Computed values

Q: What does r²SCAN give for FePd$_{8}$Au$_{2}$ (space group #12)?
A: The free-carrier plasma frequency is 4.32 eV, the Fermi velocity v$_{F}$ (rms) is 3.80 ×10⁵ m/s, the ρ·λ is 14.4 ×10⁻¹⁶ Ω m², the minimum unscreened plasma frequency is 4.04 eV, the maximum Drude plasma frequency is 4.79 eV and the ρλ product along the best axis is 13.1 ×10⁻¹⁶ Ω m².

Q: What does r²SCAN give for Sc$_{4}$IrIn$_{3}$ (space group #123)?
A: The free-carrier plasma frequency is 3.25 eV, the Fermi velocity v$_{F}$ (rms) is 4.28 ×10⁵ m/s, the ρ·λ is 22.2 ×10⁻¹⁶ Ω m², the minimum unscreened plasma frequency is 2.42 eV, the maximum Drude plasma frequency is 3.59 eV and the ρλ product along the best axis is 19.0 ×10⁻¹⁶ Ω m².

Task: estimate the r2SCAN+rVV10 result for Li4Ba3Bi4 (space group Immm).
Answer: free-carrier plasma frequency 1.34 eV, Fermi velocity v$_{F}$ (rms) 3.80 ×10⁵ m/s, ρ·λ 113 ×10⁻¹⁶ Ω m², minimum unscreened plasma frequency 0.56 eV, maximum Drude plasma frequency 1.92 eV and ρλ product along the best axis 61.2 ×10⁻¹⁶ Ω m²

Task: estimate the r²SCAN result for LaZn7Al5 (space group Imm2).
Answer: free-carrier plasma frequency 5.56 eV, Fermi velocity v$_{F}$ (rms) 7.67 ×10⁵ m/s, ρ·λ 13.1 ×10⁻¹⁶ Ω m², minimum unscreened plasma frequency 4.94 eV, maximum Drude plasma frequency 6.20 eV and ρλ product along the best axis 11.2 ×10⁻¹⁶ Ω m²

Q: What does r2SCAN+rVV10 give for Y$_{4}$TeSe$_{3}$ (space group #194)?
A: The free-carrier plasma frequency is 2.70 eV, the Fermi velocity v$_{F}$ (rms) is 4.28 ×10⁵ m/s, the ρ·λ is 31.5 ×10⁻¹⁶ Ω m², the minimum unscreened plasma frequency is 2.01 eV, the maximum Drude plasma frequency is 2.99 eV and the ρλ product along the best axis is 26.8 ×10⁻¹⁶ Ω m².

Q: What does r²SCAN give for MgRhPd14 (space group Amm2)?
A: The free-carrier plasma frequency is 4.48 eV, the Fermi velocity v$_{F}$ (rms) is 3.23 ×10⁵ m/s, the ρ·λ is 10.2 ×10⁻¹⁶ Ω m², the minimum unscreened plasma frequency is 3.82 eV, the maximum Drude plasma frequency is 4.80 eV and the ρλ product along the best axis is 8.95 ×10⁻¹⁶ Ω m².

Q: What does r²SCAN give for Y$_{4}$Sc$_{3}$Pd$_{2}$ (space group #12)?
A: The free-carrier plasma frequency is 1.58 eV, the Fermi velocity v$_{F}$ (rms) is 1.47 ×10⁵ m/s, the ρ·λ is 32.6 ×10⁻¹⁶ Ω m², the minimum unscreened plasma frequency is 1.07 eV, the maximum Drude plasma frequency is 2.15 eV and the ρλ product along the best axis is 20.3 ×10⁻¹⁶ Ω m².

Task: estimate the r²SCAN result for CuMn$_{2}$S$_{4}$ (space group #227).
Answer: free-carrier plasma frequency 2.23 eV, Fermi velocity v$_{F}$ (rms) 2.89 ×10⁵ m/s, ρ·λ 32.6 ×10⁻¹⁶ Ω m² and current spin polarization 100 %

Task: estimate the r²SCAN result for Fe$_{7}$B$_{3}$ (space group #186).
Answer: free-carrier plasma frequency 3.31 eV, Fermi velocity v$_{F}$ (rms) 3.26 ×10⁵ m/s, ρ·λ 17.7 ×10⁻¹⁶ Ω m², minimum unscreened plasma frequency 2.70 eV, maximum Drude plasma frequency 4.27 eV and ρλ product along the best axis 11.5 ×10⁻¹⁶ Ω m²

Q: What does r²SCAN give for Cs$_{2}$MnRhH$_{6}$ (space group #164)?
A: The free-carrier plasma frequency is 0.59 eV, the Fermi velocity v$_{F}$ (rms) is 1.28 ×10⁵ m/s, the ρ·λ is 209 ×10⁻¹⁶ Ω m², the minimum unscreened plasma frequency is 0.46 eV, the maximum Drude plasma frequency is 0.79 eV and the ρλ product along the best axis is 137 ×10⁻¹⁶ Ω m².

Q: What does r²SCAN give for ZrRuAu$_{2}$ (space group #123)?
A: The free-carrier plasma frequency is 2.60 eV, the Fermi velocity v$_{F}$ (rms) is 5.19 ×10⁵ m/s, the ρ·λ is 44.5 ×10⁻¹⁶ Ω m², the minimum unscreened plasma frequency is 2.55 eV, the maximum Drude plasma frequency is 2.69 eV and the ρλ product along the best axis is 43.2 ×10⁻¹⁶ Ω m².

Q: What does r²SCAN give for ErAgSi (space group P-62m)?
A: The free-carrier plasma frequency is 1.45 eV, the Fermi velocity v$_{F}$ (rms) is 3.53 ×10⁵ m/s, the ρ·λ is 89.0 ×10⁻¹⁶ Ω m², the minimum unscreened plasma frequency is 1.15 eV, the maximum Drude plasma frequency is 1.92 eV and the ρλ product along the best axis is 59.3 ×10⁻¹⁶ Ω m².

Q: What does r²SCAN give for Au$_{7}$Al$_{2}$Sn$_{2}$ (space group #2)?
A: The free-carrier plasma frequency is 5.51 eV, the Fermi velocity v$_{F}$ (rms) is 8.37 ×10⁵ m/s, the ρ·λ is 14.4 ×10⁻¹⁶ Ω m², the minimum unscreened plasma frequency is 4.83 eV, the maximum Drude plasma frequency is 6.22 eV and the ρλ product along the best axis is 11.8 ×10⁻¹⁶ Ω m².

Q: What does r²SCAN give for SrIr2Al9 (space group P6/mmm)?
A: The free-carrier plasma frequency is 3.39 eV, the Fermi velocity v$_{F}$ (rms) is 8.38 ×10⁵ m/s, the ρ·λ is 37.0 ×10⁻¹⁶ Ω m², the minimum unscreened plasma frequency is 3.00 eV, the maximum Drude plasma frequency is 4.05 eV and the ρλ product along the best axis is 29.0 ×10⁻¹⁶ Ω m².

Q: What does r²SCAN give for cubic Cs4Na3CeF12 (space group Im-3m, no. 229)?
A: The free-carrier plasma frequency is 0.41 eV, the Fermi velocity v$_{F}$ (rms) is 0.40 ×10⁵ m/s, the ρ·λ is 140 ×10⁻¹⁶ Ω m² and the current spin polarization is -100 %.

Q: What does r²SCAN give for Ti2Au6Al (space group P42/mnm)?
A: The free-carrier plasma frequency is 3.13 eV, the Fermi velocity v$_{F}$ (rms) is 3.46 ×10⁵ m/s, the ρ·λ is 18.7 ×10⁻¹⁶ Ω m², the minimum unscreened plasma frequency is 2.86 eV, the maximum Drude plasma frequency is 3.26 eV and the ρλ product along the best axis is 17.4 ×10⁻¹⁶ Ω m².